At the GGA-PBEsol level, SrAl2SiSn (P3m1, trigonal) shows a volume of the unit cell (Z = 1) of 123.3 Å³.
At the r2SCAN+rVV10 level, SrMnGaP (P4/nmm, tetragonal) shows a volume of the unit cell of 176.2 Å³, a number of formula units Z of 2 and a volume per atom of 22.03 Å³.
At the GGA-PBE level, orthorhombic zinc germanium nitride shows a volume of the unit cell of 187.9 Å³ and a number of formula units Z of 4.
According to HSE, Fr3CuAg2Sb2 (C2/m, monoclinic) has a volume of the unit cell of 628.5 Å³ and a number of formula units Z of 2.
According to r2SCAN+U, KMnWF6 (R3, rhombohedral) has a volume of the unit cell (hexagonal axes) of 430.9 Å³ and a number of atoms in the cell of 27.
At the r²SCAN level, InGaN2 (R3m) shows a volume of the unit cell (hexagonal axes, 12 atoms) of 162.1 Å³ and a volume per atom of 13.51 Å³.
According to WC, SrPt2Al9 (P6/mmm, hexagonal) has a volume of the unit cell (Z = 1) of 230.1 Å³.
According to GGA-PBEsol, silicon-III has a volume of the unit cell of 288.9 Å³ and a number of atoms in the cell of 16.
At the HSE level, Ag3AsO4 (P-43n) shows a volume of the unit cell of 237.3 Å³ and a number of atoms in the cell of 16.
According to PET-OMat-S (machine-learned potential), Ru4Al3Sn (Pmmm, orthorhombic) has a volume of the unit cell of 115.3 Å³ and a number of formula units Z of 1.
At the MACE-MPA-0 (machine-learned potential) level, Rh2SnPb3 (Pn-3m) shows a volume of the unit cell (Z = 2) of 291.4 Å³ and a volume per atom of 24.28 Å³.
According to PET-OMat-S (machine-learned potential), Al5InAs6 (P31m) has a volume of the unit cell of 293.0 Å³, a number of atoms in the cell of 12 and a volume per atom of 24.42 Å³.
According to r²SCAN, SnSi3 (C2/m, monoclinic) has a volume of the unit cell of 372.3 Å³ and a number of formula units Z of 4.
At the r2SCAN+rVV10 level, GaNH2 (P3m1, trigonal) shows a volume of the unit cell of 40.72 Å³, a number of formula units Z of 1 and a volume per atom of 10.18 Å³.
At the r2SCAN+rVV10 level, BaPd2Al3 (Cmcm, orthorhombic) shows a volume of the unit cell of 480.5 Å³ and a number of atoms in the cell of 24.
According to r2SCAN+rVV10, CuTi4Se8 (F-43m, cubic) has a volume of the unit cell (Z = 4) of 1113 Å³.
According to TM, Ti2PdAu (Fm-3m) has a volume of the unit cell (16 atoms) of 259.0 Å³.
According to PBE0, copper selenophosphate (Cu3PSe4) (Pmn21, orthorhombic) has a volume of the unit cell (Z = 2) of 332.0 Å³.
At the GGA-PBEsol level, ordered Ge0.75Si0.25O2 (Immm, orthorhombic) shows a volume of the unit cell (24 atoms) of 216.5 Å³.
According to GGA-PBE, RhAl5 (I4/mcm, tetragonal) has a volume of the unit cell of 401.0 Å³ and a number of atoms in the cell of 24.
According to r²SCAN, CaC2As2 (P-1, triclinic) has a volume of the unit cell of 538.5 Å³ and a number of formula units Z of 6.
According to SevenNet-0 (machine-learned potential), SrAgZn2In (Imm2, orthorhombic) has a volume of the unit cell (10 atoms) of 236.1 Å³.
According to MACE-MPA-0 (machine-learned potential), TiNbCo6 (P4/mmm, tetragonal) has a volume of the unit cell of 95.40 Å³ and a number of formula units Z of 1.
At the r²SCAN level, ordered Cs0.5K0.5C (Pnma, orthorhombic) shows a volume of the unit cell (16 atoms) of 436.0 Å³.